Computed values

tetragonal NbAu₄ [I4/m], -0.8% uniaxial strain along [001]; PBEsol+DMFT; electronic specific heat coefficient 15.825 mJ/(mol K²)